| crystal | symmetry | method | result |
|---|---|---|---|
| K6Si2O7 | P21/c | HSE06 | high-frequency dielectric constant 2.38; index of refraction (n) 1.54; birefringence 0.005; R (below Eg) 0.045; electronic polarizability volume 19.1 Å³ per formula unit |
| Hf6IrBi2 | P-62m | r2SCAN | average partial charge on hafnium by Bader partitioning 1.03 e; average partial charge on iridium by Bader partitioning -2.84 e; average partial charge on bismuth by Bader partitioning -1.68 e |
| UAuRbSe2S | C2/m | r2SCAN+rVV10 | magnitude of the U spin magnetic moment with spin-orbit coupling 1.85 μ_B |
| FeNiHTeO6 | P21 | r2SCAN+U | calculated electronic band gap 2.19 eV |